{"compound": "Ruddlesden-Popper Ba2ZrO4", "method": "diffusion Monte Carlo on cohesion (with LDA's fixed nodes)", "E_coh (DMC) [eV atom⁻¹]": 6.33}
{"compound": "lithium barium bromide LiBaBr3", "space_group": "Cmcm", "method": "diffusion Monte Carlo on cohesion (with LDA's fixed nodes)", "E_coh (DMC) [eV atom⁻¹]": 3.72}
{"compound": "1T-ZrSe2", "space_group": "P-3m1", "measured": "cohesive energy = 5.09 eV per atom (heats of formation)", "method": "diffusion Monte Carlo on cohesion (with LDA's fixed nodes)", "E_coh (DMC) [eV atom⁻¹]": 5.28}
{"compound": "β-TeO3", "method": "diffusion Monte Carlo on cohesion (with LDA's fixed nodes)", "E_coh (DMC) [eV atom⁻¹]": 3.30}
{"compound": "AsSeI", "space_group": "P3m1", "method": "diffusion Monte Carlo on cohesion (with LDA's fixed nodes)", "E_coh (DMC) [eV atom⁻¹]": 2.20}
{"compound": "AlPO4", "space_group": "I-4", "method": "diffusion Monte Carlo on cohesion (with LDA's fixed nodes)", "E_coh (DMC) [eV atom⁻¹]": 5.92}
{"compound": "NaSrBO3", "space_group": "P21/c", "method": "diffusion Monte Carlo on cohesion (with LDA's fixed nodes)", "E_coh (DMC) [eV atom⁻¹]": 5.60}
{"compound": "1T-Sc2CCl2", "space_group": "P-3m1", "method": "diffusion Monte Carlo on cohesion (with LDA's fixed nodes)", "E_coh (DMC) [eV atom⁻¹]": 5.40}